Mn3Co2Ge5 in P21/m | r2SCAN (remark: the magnetic order is undecided) | total spin moment per formula unit: 9.11 μB
InLi3Te2I2 in R-3m | r²SCAN+rVV10 | total spin moment per formula unit: 0.00 μB
CoAgCs2F6 in Fm-3m | PBEsol (remark: other calculations of this phase find no net moment) | total spin moment per formula unit: 3.4 μB
MgNi2O3 in Immm | vdW-DF-cx (remark: not the ground state) | total spin moment per formula unit: 3.64 μB
In2Ag3 in P-3m1 | r2SCAN | total spin moment per formula unit: 0.00 μB
PrKS2 in R-3m | HSEsol (remark: 4f moments left out) | total spin moment per formula unit: 0.00 μB
CrFeO3 in R-3 | r2SCAN | total spin moment per formula unit: 2.0 μB
AlGe3N5 in Cm | r2SCAN | total spin moment per formula unit: 0.00 μB
VTiF6 in Fm-3m | r²SCAN+U | total spin moment per formula unit: 3.00 μB
CuMnHf4 in P4/mmm | r2SCAN | total spin moment per formula unit: 2.24 μB
Al5Ru6W in Cmmm | r2SCAN | total spin moment per formula unit: 0.00 μB
zinc-blende indium arsenide in F-43m | r²SCANh | total spin moment per formula unit: 0.00 μB
TiCo2Ge in Pm-3m | r²SCAN+rVV10 (remark: another spin order may be lower) | total spin moment per formula unit: 2.0 μB
AgB3O5 in Pna21 | r²SCANh | total spin moment per formula unit: 0.00 μB
InNa4KO4 in P-42m | r2SCAN | total spin moment per formula unit: 0.00 μB
MnBiCa2O6 in Cmc21 | r²SCAN+U | total spin moment per formula unit: 2.0 μB
PtCa3As2 in Pnma | r2SCAN | total spin moment per formula unit: 0.00 μB
SiOSe in Cmc21 | r²SCAN+rVV10 | total spin moment per formula unit: 0.00 μB
In2CuZr6 in P-62m | r2SCAN | total spin moment per formula unit: 0.00 μB
Cd2Ti in P6/mmm | optB86b-vdW | total spin moment per formula unit: 0.00 μB
MgGeP2 in I-42d | HSEsol | total spin moment per formula unit: 0.00 μB
Sr4FeNbO8 in Cmmm | r2SCAN | total spin moment per formula unit: 0.00 μB
Sn3V2S2Se8 in P3m1 | r2SCAN (remark: another spin order may be lower) | total spin moment per formula unit: 2.2 μB
Sc4FeRh5 in P4/mmm | r2SCAN | total spin moment per formula unit: 0.00 μB
CoPdS2Br2 in P-3m1 | r²SCAN+rVV10 (remark: the magnetic order is undecided) | total spin moment per formula unit: 3.0 μB
SnOs2MnSc2 in P-3m1 | PBEsol (remark: another spin order may be lower) | total spin moment per formula unit: 2.86 μB
scheelite-type lithium lutetium fluoride | r2SCAN | total spin moment per formula unit: 0.00 μB
SnCdSbAs in I212121 | r²SCAN+rVV10 | total spin moment per formula unit: 0.00 μB
Sn4RhCo3 in P-62m | r2SCAN | total spin moment per formula unit: 0.00 μB
L10 FeNi in P4/mmm | PW91 | total spin moment per formula unit: 3.14 μB
Cr2Mn2NiO8 in P1 | r2SCAN (remark: the magnetic order is undecided) | total spin moment per formula unit: 2.00 μB
RuAuBaO5 in Cmcm | r2SCAN | total spin moment per formula unit: 0.00 μB